We ran r²SCAN on Nᵢ in HgZn₃O₄ (Pmn2₁) and found that its relaxation volume Ω_rel of an interstitial nitrogen atom is 15.3 Å3 and its change in total cell magnetisation on addition of one nitrogen atom is 2 μ_B.